| formula | space group | system | method | E_vac − E_CBM [eV] |
|---|---|---|---|---|
| KGaCr2O8 | C2/m | (11-2) surface, ending in O over O and 2 O, from the bulk band edges | r2SCAN | 5.56 |